Calculated properties

Bi2Sc2STe5 (R3m) by r2SCAN+rVV10 → minimum optical phonon frequency ω$_{min}$ at the Γ point (imaginary modes negative) 17.37 cm-1
L12 TiPd$_3$, -3% strain applied along the [111] axis by CHGNet 0.3.0 (machine-learned potential) → minimum optical phonon frequency ω$_{min}$ at the Γ point (imaginary modes negative) 73.98 cm-1
ordered K0.25Rb0.75AgSe (I4mm) by hybrid DFT (HSE06) → minimum optical phonon frequency ω$_{min}$ at the Γ point (imaginary modes negative) 36.52 cm-1
Hf$_2$TaWS$_4$Se$_4$ (C2/m) by rVV10 → minimum optical phonon frequency ω$_{min}$ at the Γ point (imaginary modes negative) 20.55 cm-1
manganese gallium oxide MnGaO$_3$ (P6$_3$/mmc) by DFT (r2SCAN) → minimum optical phonon frequency ω$_{min}$ at the Γ point (imaginary modes negative) 46.86 cm-1
CdHg$_4$SSe$_4$ (Imm2) by Stillinger-Weber (force field) → minimum optical phonon frequency ω$_{min}$ at the Γ point (imaginary modes negative) 38.12 cm-1
scandium indium aluminum nitride ScInAl$_2$N$_4$ (C2/m) by DFT-PBEsol → minimum optical phonon frequency ω$_{min}$ at the Γ point (imaginary modes negative) 163.8 cm-1, average high-frequency dielectric constant 7.518, average lattice thermal conductivity at 300 K 12.66 W/(m·K), lattice thermal conductivity (κ$_{xx}$ + κ$_{yy}$ + κ$_{zz}$)/3 at 300 K with one isotope per element 12.66 W/(m·K), directionally averaged long-wavelength refractive index 2.742
MgTiGa2 (P4/mmm), -0.8% uniaxial strain along [001] by PET-OMAD-S (machine-learned potential) → minimum optical phonon frequency ω$_{min}$ at the Γ point (imaginary modes negative) 140.5 cm-1
barium strontium cadmium chloride BaSrCdCl$_6$ (Imm2) by DFT-PBEsol → minimum optical phonon frequency ω$_{min}$ at the Γ point (imaginary modes negative) -50.28 cm-1, average high-frequency dielectric constant 3.456, directionally averaged long-wavelength refractive index 1.859
In$_3$GaAsSb$_3$ (R3m) by DFT-PBEsol → minimum optical phonon frequency ω$_{min}$ at the Γ point (imaginary modes negative) 28.43 cm-1, average lattice thermal conductivity at 300 K 9.693 W/(m·K), lattice thermal conductivity perpendicular to the c axis at 300 K 10.05 W/(m·K), lattice thermal conductivity (κ$_{xx}$ + κ$_{yy}$ + κ$_{zz}$)/3 at 300 K with one isotope per element 9.747 W/(m·K)
Sn$_4$ZrS$_9$Te (P3m1) by HSE06+D3(BJ) → minimum optical phonon frequency ω$_{min}$ at the Γ point (imaginary modes negative) 17.07 cm-1
YSeI (Pmmn), in the unit cell of YSI by HSE06+D3 → minimum optical phonon frequency ω$_{min}$ at the Γ point (imaginary modes negative) 37.17 cm-1